Computed values

Task: estimate the r²SCAN result for a Cd atom occupying an In lattice site (CdIn) in Y2IrIn in P4/mmm (1 in 8).
Answer: electronic density of states near the Fermi level (within about 0.4 eV) 0.521 states/eV per atom

Task: estimate the r²SCAN result for CeB2C in R-3m.
Answer: CIELAB lightness L* 74, colour parameter a* -4, b* coordinate in CIELAB colour space 3 and CIELAB chroma C* 5

Q: What does r²SCAN give for Sr2ZrPt4Ga3 in P-4m2?
A: The shear modulus is 20.9 GPa, the elastic modulus is 58.4 GPa, the transverse contraction ratio is 0.40, the D_calc is 10.2 g/cm^3, the modulus of hydrostatic compression is 85.6 GPa and the universal anisotropic index is 3.4.

Task: estimate the r²SCAN+rVV10 result for melt-quenched amorphous Ge0.31Si0.19Te0.36S0.14 (remark: a learned potential made the glass).
Answer: material density 4.370 g/cm^3, Young's modulus E 28.3 GPa, average coordination number 2.99, mean bond distance 2.513 Å and formation energy per atom -0.0518 eV atom⁻¹

Task: estimate the r²SCAN result for Mg4In3Ga2 in C2/m.
Answer: wavelength of the reflectance dip 670 nm and minimum reflectance of the dip 72 %

Q: What does r²SCAN + spin-orbit coupling give for p-type carriers in neodymium oxytelluride in I4/mmm?
A: The (S²σ/τ)_max at T = 300 K is 45 ×10¹⁰ W/(m K² s), the (S²σ/τ)_max at T = 600 K is 91 ×10¹⁰ W/(m K² s) and the (S²σ/τ)_max at T = 900 K is 120 ×10¹⁰ W/(m K² s).

Q: What does r²SCAN give for LaNiBN(110) in P4/nmm (top layer a half layer of Ni, then LaBN)?
A: The displacement of surface nickel atoms away from the middle of the slab is -0.31 Å.

Task: estimate the r²SCAN result for CoIr3 in I4/mmm.
Answer: site-resolved magnetic moment (Co) 2.08 μB

Task: estimate the HSE result for MgY4Ga3 in P4/mmm.
Answer: electronic density of states near the Fermi level (within about 0.4 eV) 0.425 states/eV per atom

Task: estimate the HSE result for Na2H4ScO4Cl in P4/nmm.
Answer: computed lowest direct band-gap energy E_dir 6.301 eV

Q: What does r²SCAN give for Mn2Sn in P63/mmc?
A: The bulk resistivity times mean free path along the axis where the product is largest is 23.9 ×10⁻¹⁶ Ω m².

Task: estimate the r²SCAN result for Mg2Au2Sn in P4/mbm.
Answer: average volume per atom 20 Å3/atom

Q: What does PBE0@PBE give for CsLaSn2O6 in P4/mmm?
A: The computed band gap Eg is 3.3 eV.

Task: estimate the r²SCAN result for Zr4NiC3 in P63/mmc.
Answer: PDOS(EF) of zirconium 4d orbitals per eV per atom of Zr 0.29, PDOS(EF) of nickel 3d orbitals per eV per atom of Ni 0.27 and PDOS(EF) of carbon 2p orbitals per eV per atom of C 0.044

Q: What does r²SCAN+rVV10 give for Ba2Ca2BiSbSe in I4mm (remark: without LO-TO splitting)?
A: The highest phonon wavenumber at q = 0 (without LO–TO splitting) is 343 cm-1.

Q: What does r²SCAN give for BaPt3Ag2 in P6/mmm?
A: The minimum optical phonon frequency ω_min at the Γ point (imaginary modes negative) is 32.98 cm-1.